Computed values

HLE17 gives Ag1 B1 O4 Zn2 [I-42m] an effective mass of electrons of 0.35 mₑ.

r2SCAN meta-GGA predicts that Li1 O6 Ra2 Re1 [Fm-3m] has an effective mass of electrons of 1.10 mₑ.

rVV10 gives a sheet of Br6 Ca1 Sn2 [C2/m] (layer count 1) an effective mass of electrons of 0.44 mₑ.

DFT-LDA predicts that Sb2 Sn2 Te5 [P-3m1] (remark: doubtful: the gap is so narrow that the bands may be inverted) has an effective mass of electrons of 0.12 mₑ.

r²SCAN+U gives Cs1 F12 K2 Mo3 [R-3m] an effective mass of electrons of 1.60 mₑ.

r2SCAN meta-GGA predicts that Cu1 S3 Sc1 Sr1 [C2/m] has an effective mass of electrons of 0.54 mₑ.

r²SCAN+rVV10 gives C10H21Br2N3 [P21] an effective mass of electrons of 5.20 mₑ.

r2SCAN meta-GGA predicts that O7 Sr2 V2 [Cmc21] has an effective mass of electrons of 4.50 mₑ.